Computed values

* Cu2CdSnSe3Te (space group Aem2): AM05 (remark: doubtful: it includes the strain energy of another functional's geometry) energy difference ΔE with respect to the Cm ordered configuration 0.884 meV atom⁻¹
* Ba2Pd5As4 (space group Fmmm): r²SCAN Ba 5d projected DOS at the Fermi level (states/eV per Ba atom) 0.26, Pd 4d projected DOS at the Fermi level (states/eV per Pd atom) 0.25, As 4s projected DOS at the Fermi level (states/eV per As atom) 0.032, As 4p projected DOS at the Fermi level (states/eV per As atom) 0.51
* Y8As4PS3 (space group R-3m): r²SCAN unscreened plasma energy of the conduction electrons 4.53 eV, lowest plasmon energy ħω_pl 1.50 eV, width of the transparent window on the high-energy side of the plasmon 0.28 eV, solar absorptance of an opaque sample 57 %, fraction of daylight transmitted by a 10-nm-thick film 64 %, width of the hyperbolic region 0.00 eV
* antiperovskite tetramanganese nitride, +1.5% uniaxial strain along [001], other dimensions held: GGA-PBEsol (remark: doubtful) lowest q = 0 optical phonon frequency ν_opt (minus sign if imaginary) 97.90 cm⁻¹
* LuNiGe2 (space group Cmcm): r²SCAN unscreened plasma frequency 4.70 eV, r.m.s. Fermi speed 6.34 ×10⁵ m/s, product of resistivity and mean free path 15.0 ×10⁻¹⁶ Ω m², minimum plasma frequency 3.54 eV, ħω_p (max) 5.23 eV, best-axis ρλ 12.3 ×10⁻¹⁶ Ω m²
* Sr2MgPt2In3 (space group Cm): r²SCAN mean atoms-in-molecules (AIM) charge on Sr 1.35 e, mean atoms-in-molecules (AIM) charge on Mg 1.39 e, mean atoms-in-molecules (AIM) charge on Pt -1.88 e, mean atoms-in-molecules (AIM) charge on In -0.11 e
* ordered Cd0.4Zn0.6Se (space group Imm2): GGA-PBEsol formation enthalpy -0.62 eV/atom
* BaBe2(BO3)2 (space group Fddd): r²SCAN second-order elastic constant C44 24.3 GPa, second-order elastic constant C55 54.3 GPa, second-order elastic constant C66 18.5 GPa
* Ga6BAs7 (space group R3m), on the lattice of Al6BAs7: PET-MAD-S 1.6 (machine-learned potential) (remark: without LO-TO splitting) maximum zone-center phonon frequency (no LO-TO splitting) 614 cm⁻¹
* Cs2RbCo(CN)6 (space group P21/c): r²SCAN second-order elastic constant C44 5.1 GPa, second-order elastic constant C55 3.4 GPa, second-order elastic constant C66 7.2 GPa, second-order elastic constant C15 0.3 GPa, second-order elastic constant C25 -0.5 GPa, second-order elastic constant C35 2.2 GPa
* Mg2OSe (space group Pmmn), holes: HSE06 + SOC (PF/τ)_max (300 K) 23 ×10¹⁰ W/(m K² s), (PF/τ)_max (600 K) 42 ×10¹⁰ W/(m K² s), (PF/τ)_max (900 K) 54 ×10¹⁰ W/(m K² s)
* L10 platinum manganese: r²SCAN bulk modulus B0 181 GPa